Computed values

FeCo7 [Fm-3m]; PBEsol+SOC; magnetic moment: 13.88 μB per formula unit
zircon-type cerium vanadate; PBE; magnetic moment: 1.00 μB per formula unit
CsGdS2 [P63/mmc]; LDA (remark: other calculations of this phase find no net moment); magnetic moment: 7.0 μB per formula unit
Ti2SeS3 [C2/m]; r²SCAN+rVV10; magnetic moment: 0.00 μB per formula unit
Cs2TlCrBr6 [Fm-3m]; r²SCAN+U+rVV10; magnetic moment: 0.00 μB per formula unit
Cu2BeSiS4 [I-4]; r2SCAN; magnetic moment: 0.00 μB per formula unit
Ta3Fe8Al [P3m1]; r2SCAN; magnetic moment: 15.69 μB per formula unit
NdZnIn3 [I4mm]; PBEsol (remark: another spin order may be lower); magnetic moment: 3.58 μB per formula unit
In2(CN2)3 [Pnnm]; r2SCAN; magnetic moment: 0.00 μB per formula unit
Ti5S8 [C2/m]; r2SCAN (remark: the magnetic order is undecided); magnetic moment: 0.00 μB per formula unit
PuOF (plutonium oxyfluoride) [P4/nmm]; PBEsol+SOC (remark: other calculations of this phase find no net moment); magnetic moment: 4.69 μB per formula unit
Fe3V2WO12 [Cc]; r²SCAN+U; magnetic moment: 0.00 μB per formula unit